{"compound": "W4SeTe7", "space_group": "Pm, #6", "system": "+2.4% uniaxial strain along [100]", "method": "rev-vdW-DF2", "calculated band gap [eV]": 0.7}
{"compound": "SrNb7O9", "space_group": "P4/mmm, #123", "method": "r²SCAN", "permittivity at 633 nm (ε1)": 2.5, "permittivity at 633 nm (ε2)": 15}
{"compound": "Sc3MgRu2", "space_group": "P4/mmm, #123", "method": "r²SCAN", "interband ε2 (0.5 eV)": 69, "interband ε2 (0.75 eV)": 38, "interband ε2 (1 eV)": 16, "interband ε2 (1.25 eV)": 16, "interband ε2 (1.5 eV)": 16, "interband ε2 (2 eV)": 15}
{"compound": "Mn3Pt", "space_group": "P63/mmc, #194", "method": "r²SCAN", "colour CIELAB (L*)": 78, "colour CIELAB (a*)": 1, "colour CIELAB (b*)": -1, "colour CIELAB (C*)": 1}
{"compound": "hP12-tungsten diboride", "method": "HSE", "energy of formation [eV per atom]": -0.3}
{"compound": "ScAg2Zn9", "space_group": "R-3m, #166", "method": "r²SCAN", "electrons per atom (filled shells, Sc 3d)": 2.3, "band centre from the Fermi level (filled shells, Sc 3d) [eV]": -1.95, "electrons per atom (filled shells, Ag 4d)": 9.9, "band centre from the Fermi level (filled shells, Ag 4d) [eV]": -5.06, "electrons per atom (filled shells, Zn 3d)": 10, "band centre from the Fermi level (filled shells, Zn 3d) [eV]": -8.03}
{"compound": "K3Au3Sb2", "space_group": "R-3m, #166", "method": "r2SCAN+rVV10 and r2SCAN", "strongest infrared line [cm-1]": 152, "strongest infrared line's intensity [km/mol]": 269, "total infrared intensity [km/mol]": 655, "highest polar longitudinal frequency [cm-1]": 198}
{"compound": "La3CoO6", "space_group": "Cmc21", "system": "at 300 K", "method": "r2SCAN+U", "cubic forces at classical thermal displacements percent of harmonic": 18, "four phonon percent of heat carrying phonons scattering": 6, "tunnelling percent of conductivity": 13}
{"compound": "TiCoCuGa", "space_group": "F-43m, #216", "method": "r²SCAN", "nearest neighbours (Co–Ga) [Å]": 2.56, "nearest neighbours (Cu–Ga) [Å]": 2.56, "nearest neighbours (Ti–Co) [Å]": 2.56}
{"compound": "KScMnCl6", "space_group": "P312, #149", "method": "MACE-MPA-0 (machine-learned potential)", "remark": "doubtful: it relaxed to a cell whose proportions differ from the given one's by over 8%", "energy of formation [eV per atom]": -1.9}
{"compound": "Cu2ZnSnSeS3", "space_group": "P1, #1", "system": "substitutional Al on the Zn site", "method": "r2SCAN with HSE06 band edges", "transition level above valence band (+1/0) [eV]": 1.14, "transition level below conduction band (+1/0) [eV]": 0.01}
{"compound": "HfTaGa6", "space_group": "P4/mmm, #123", "method": "r²SCAN", "unscreened plasma energy of free electrons [eV]": 3.66, "least unscreened plasma energy over polarisations [eV]": 3.25, "lowest plasmon [eV]": 15.77, "sunlight absorbed by an opaque piece [%]": 46, "daylight through a 10 nm film [%]": 14, "width of hyperbolic range [eV]": 0.00}
{"compound": "MnZrO4", "space_group": "P2/c, #13", "method": "r2SCAN+U", "volume [Å³ per atom]": 10}
{"compound": "Ca5Ag4", "space_group": "C2/m", "method": "r²SCAN", "elastic constant (C46) [GPa]": 1.7}
{"compound": "Sr8PtBi5", "space_group": "I-4", "system": "neutral Bi-on-Sr antisite (3-fold site), 28-atom cell, from the pure elements", "method": "r2SCAN+D3(BJ)", "remark": "doubtful: it includes the strain energy of another functional's geometry", "defect formation energy [eV]": 1.8}
{"compound": "Co3B7O13Br", "space_group": "F222, #22", "method": "HSE", "sizes of the largest moments within atomic spheres (Co) [μB]": 2.62}
{"compound": "In(101) in contact with C49-structured HfSi2(101)", "method": "r2SCAN+rVV10", "work of separation [J/m²]": 1.43, "work of adhesion (at most twice the metal's surface energy) [J/m²]": 1.03, "contact angle [degrees]": 0, "spacing [Å]": 1.96}
{"compound": "Sc2Cu2Zn3", "space_group": "C2/m, #12", "method": "r²SCAN", "bulk modulus [GPa]": 100}
{"compound": "silver indium selenide (AgInSe2)", "space_group": "Pna21, #33", "system": "holes", "method": "r2SCAN with spin–orbit coupling", "remark": "The undoped crystal's own electrons and holes change the coefficient by 10 μV/K or more up to 10¹⁸ per cm³ at 600 K and up to 10¹⁹ at 900 K, and the second set's often at heavier doping and lower temperature too. Those values, of which some even have their sign reversed, hang on the gap, and on giving electrons and holes the same relaxation time. r2SCAN usually makes a gap too narrow. HSE06 gives these bands a gap of 0.99 eV", "highest power factor over relaxation time (300 K) [×10¹⁰ W/(m K² s)]": 5.4, "highest power factor over relaxation time (600 K) [×10¹⁰ W/(m K² s)]": 17, "highest power factor over relaxation time (900 K) [×10¹⁰ W/(m K² s)]": 27}
{"compound": "Y6C2NTe3", "space_group": "C2/m, #12", "method": "r²SCAN", "volume [Å³ per atom]": 22}
{"compound": "C3NH5Br", "space_group": "P-1, #2", "system": "isolated sheet, 2 layers", "method": "DFT-LDA", "cleavage energy [J/m²]": 0.3}
{"compound": "SrInGe4N7", "space_group": "P63mc, #186", "method": "r²SCAN", "volume [Å³ per atom]": 13}
{"compound": "SrCa5Sb4", "space_group": "C2/m", "method": "r2SCAN with spin–orbit coupling", "r2SCAN gap with the coupling [eV]": 0.53}
{"compound": "K2YPuO6", "space_group": "Fm-3m, #225", "method": "r²SCAN", "electron density of states mass [m_e]": 21, "effective density of conduction states at 300 K [per cm³]": 2.4e+21, "distance to the next conduction band of its spin [eV]": 0.00, "hole mass [m_e]": 5.9, "hole density of states mass [m_e]": 27, "effective density of valence states at 300 K [per cm³]": 3.6e+21}
{"compound": "indium vanadate (InVO4)", "space_group": "Cmcm, #63", "system": "H interstitial", "method": "r2SCAN with HSE06 band edges", "emission width at 300 K (hole capture at charge 0) [eV]": 0.68}
{"compound": "HfZrTi2Ni4Ge4", "space_group": "Pm, #6", "method": "HISS", "volume [Å³ per atom]": 15}
{"compound": "BaLaCu2Zn2", "space_group": "P-3m1, #164", "method": "r²SCAN", "resistivity at 300 K [μΩ cm]": 32}
{"compound": "NaAg2PSe4", "space_group": "I-42m, #121", "method": "r2SCAN+rVV10 shifted to the HSE06 gap", "calculated onset above band gap [eV]": 1.03, "onset of direct absorption at 10 per μm [eV]": 2.63, "direct absorption at 589 nm [per μm]": 0.0056, "efficiency of an ideal solar cell 0.5 μm thick by direct absorption [%]": 7.7}
{"compound": "Al2O3 with an Ir3Hf overlayer", "method": "r²SCAN", "remark": "a learned potential made the glass; this method failed a lab check: effective work function on HfO₂", "effective work function [eV]": 4.60}
{"compound": "SrY2O4", "space_group": "Cmcm", "system": "at 300 K", "expt.": "SrY2O4 (Pnma): thermal conductivity 7.6 W/(m K) (polycrystal, 300 K, 98.8% dense, laser flash)", "method": "r²SCAN", "lattice thermal conductivity [W/(m K)]": 8.2, "isotopically pure lattice thermal conductivity [W/(m K)]": 8.2, "lattice thermal conductivity in 100 nm grains [W/(m K)]": 5.8, "lattice thermal diffusivity [mm²/s]": 3.5, "isochoric heat capacity [MJ/(m³ K)]": 2.34, "heat capacity weighted anharmonic linewidth percent of frequency": 1.8}
{"compound": "Nb3Sn/CdZnTe2(001) Schottky contact", "method": "r²SCAN", "interface energy [J/m²]": 0.76}
{"compound": "V3W2Cr", "space_group": "Cmmm, #65", "method": "r²SCAN", "log moment slope with log volume": 5.93, "hydrostatic bulk modulus [GPa]": 199}